{"compound": "W2Mo2Se3Te5", "space_group": "Pm", "method": "PBE+D3(BJ)", "unit-cell volume [Å³]": 276.2, "number of formula units Z": 1}
{"compound": "M'-lutetium tantalate", "space_group": "P2/c", "method": "DFT (r2SCAN)", "unit-cell volume (Z = 2) [Å³]": 143.6}
{"compound": "MgSc2I6", "space_group": "C2/m", "method": "r²SCAN+rVV10", "unit-cell volume (18 atoms) [Å³]": 607.1}
{"compound": "Mn2Fe5Pd3", "space_group": "P2/m", "method": "hybrid DFT (HSE06)", "remark": "doubtful", "unit-cell volume [Å³]": 144.2, "number of atoms in the cell": 10}
{"compound": "Zr6SnSi2", "space_group": "P-62c", "method": "DFT (r2SCAN)", "unit-cell volume [Å³]": 376.0, "number of formula units Z": 2, "volume per atom [Å³]": 20.89}
{"compound": "YIrCu", "space_group": "Imma", "method": "MS2", "unit-cell volume [Å³]": 200.8, "number of formula units Z": 4}
{"compound": "NaCl-type chromium monotelluride", "method": "r²SCAN+rVV10", "unit-cell volume (Z = 4) [Å³]": 185.4, "volume per atom [Å³]": 23.18}
{"compound": "SrCdBiH", "space_group": "P4/nmm", "method": "DFT-PBEsol", "unit-cell volume (Z = 2) [Å³]": 184.3}
{"compound": "In (indium)", "space_group": "I4_1/amd", "method": "PET-OMAD-S (machine-learned potential)", "unit-cell volume [Å³]": 106.0, "number of atoms in the cell": 4}
{"compound": "NiMn2SbO6", "space_group": "P1", "method": "r²SCAN+rVV10", "unit-cell volume (Z = 1) [Å³]": 107.4, "volume per atom [Å³]": 10.74}
{"compound": "RbAlSi", "space_group": "P6_3/mmc", "method": "r²SCAN+D3(BJ)", "unit-cell volume [Å³]": 179.3, "number of atoms in the cell": 6}
{"compound": "Y3Sc2Al3O12", "space_group": "Ia-3d", "method": "B3LYP", "unit-cell volume [Å³]": 1912, "number of formula units Z": 8}
{"compound": "Pd3Bi2S2", "space_group": "I2_13", "method": "DFT (r2SCAN)", "unit-cell volume (28 atoms) [Å³]": 590.5}
{"compound": "VWC2", "space_group": "P-6m2", "method": "DFT-PBEsol", "unit-cell volume (Z = 1) [Å³]": 44.75}
{"compound": "CoFe", "space_group": "R-3m", "method": "PET-OMat-S (machine-learned potential)", "unit-cell volume (hexagonal axes) [Å³]": 67.94, "number of formula units Z": 3}
{"compound": "BaSn(AsO4)2", "space_group": "C2/m", "method": "DFT (r2SCAN)", "unit-cell volume [Å³]": 365.0, "number of atoms in the cell": 24, "volume per atom [Å³]": 15.21}
{"compound": "MnHg2S3", "space_group": "I-4m2", "method": "PET-OMat-S+D3(BJ) (machine-learned potential)", "unit-cell volume (Z = 2) [Å³]": 290.1}
{"compound": "Hf3Sc3Ru4Ir2", "space_group": "P4/mmm", "method": "DFT (r2SCAN)", "unit-cell volume [Å³]": 200.0, "number of formula units Z": 1}
{"compound": "UPdAu4", "space_group": "F-43m", "method": "DFT (r2SCAN)", "unit-cell volume [Å³]": 455.9, "number of atoms in the cell": 24}
{"compound": "C15 NbCr2", "space_group": "Fd-3m", "method": "DFT-PBE", "unit-cell volume [Å³]": 334.4, "number of atoms in the cell": 24}
{"compound": "CsTcO4", "space_group": "Pnma", "method": "DFT (r2SCAN)", "unit-cell volume (24 atoms) [Å³]": 487.9}
{"compound": "AgAu11In2Sn2", "space_group": "I4/mmm", "method": "PET-MAD-S 1.6 (machine-learned potential)", "unit-cell volume [Å³]": 603.4, "number of formula units Z": 2}
{"compound": "CdPa2O6", "space_group": "P-31m", "method": "hybrid DFT (HSE06)", "unit-cell volume [Å³]": 138.0, "number of formula units Z": 1}
{"compound": "Cs2PbO2", "space_group": "P-1", "method": "DFT-PBEsol", "unit-cell volume [Å³]": 557.8, "number of atoms in the cell": 20}
{"compound": "Ge4V4Re2O25", "space_group": "P-1", "method": "r²SCAN+rVV10", "unit-cell volume [Å³]": 532.7, "number of formula units Z": 1}
{"compound": "Co2SeS3", "space_group": "P212121", "method": "DFT (r2SCAN)", "unit-cell volume [Å³]": 360.0, "number of formula units Z": 4}
{"compound": "HfZr2PtSe8", "space_group": "Pm", "method": "PET-OMat-S+D3(BJ) (machine-learned potential)", "unit-cell volume (12 atoms) [Å³]": 280.0, "volume per atom [Å³]": 23.33}
{"compound": "CoSc3N", "space_group": "Pm-3m", "method": "DFT (r2SCAN)", "unit-cell volume [Å³]": 83.24, "number of atoms in the cell": 5, "volume per atom [Å³]": 16.65}
{"compound": "La9In3C2", "space_group": "P-3m1", "method": "DFT (r2SCAN)", "unit-cell volume [Å³]": 421.1, "number of formula units Z": 1}
{"compound": "Ba2ZrSe4", "space_group": "I4/mmm", "method": "r²SCAN+rVV10", "unit-cell volume [Å³]": 437.2, "number of formula units Z": 2, "volume per atom [Å³]": 31.23}
{"compound": "Ga6AlP3Bi4", "space_group": "R3m", "method": "DFT (r2SCAN)", "unit-cell volume (hexagonal axes) [Å³]": 1122, "number of atoms in the cell": 42, "volume per atom [Å³]": 26.72}
{"compound": "PtAu5Zn6", "space_group": "Immm", "method": "DFT (r2SCAN)", "unit-cell volume (24 atoms) [Å³]": 369.1, "volume per atom [Å³]": 15.38}